Simulation summary

DFT-r2SCAN predicts that RuTa4 in I4/m has a shear modulus of 82.4 GPa, a Young's modulus of 221 GPa, a Poisson ratio of 0.34, a density of 16.1 g/cm³, a hydrostatic bulk modulus of 230 GPa and a universal anisotropy index of 0.04.

DFT-r2SCAN predicts that Y4Co3Al16 in P4/mmm has a shear modulus of 74.6 GPa, a Young's modulus of 179 GPa, a Poisson ratio of 0.20, a density of 4.01 g/cm³, a hydrostatic bulk modulus of 98.2 GPa and a universal anisotropy index of 0.10.